Compound & System & Method & Remark & net moment change [μ_B] \\
\hline
chalcopyrite MgGeAs2 & neutral Ge vacancy defect, Ge-rich & r2SCAN & ends as As on Ge's site beside a vacancy of As & 0.0 \\
kesterite Ag2ZnGeS4 & neutral Ge vacancy defect, Ge-rich & r2SCAN & - & 0.0 \\